[DFT (PBEsol)] W5Mo4 (space group C2/m): unit cell volume = 279.5 Å³, number of atoms in the cell = 18
[DFT (r2SCAN)] CdZn4Se2Te3 (space group R3m): unit-cell volume (hexagonal axes) = 821.8 Å³, number of formula units Z = 3, volume per atom = 27.39 Å³
[r2SCANh] Zn8ScGa15O32 (space group R-3m): volume of the unit cell (hexagonal axes) = 1734 Å³, number of atoms in the cell = 168
[DFT (PBEsol)] Sr2WMoO8 (space group I-4): cell volume V (24 atoms) = 345.3 Å³
[DFT (r2SCAN)] YbH4N2 (space group I41/amd): unit cell volume = 259.0 Å³, number of formula units Z = 4
[DFT (r2SCAN)] ZrCuCd2 (space group I4/mmm): cell volume (Z = 4) = 297.3 Å³
[PET-OMAD-S (machine-learned potential)] In2Ga4P3Sb3 (space group P3m1): cell volume (12 atoms) = 311.3 Å³
[DFT (r2SCAN)] Sc2SnO5 (space group Pnnm): volume of the conventional unit cell = 497.6 Å³, number of atoms in the cell = 32, volume per atom = 15.55 Å³